{"compound": "Zr8C4ON3", "space_group": "R-3m", "method": "DFT (r2SCAN)", "quadrupole coupling size (N) [MHz]": 0.279, "highest NQR line (N) [MHz]": 0.257}
{"compound": "film of NbH2 on Si (001)", "method": "DFT (r2SCAN)", "interface energy [J/m²]": 1.01}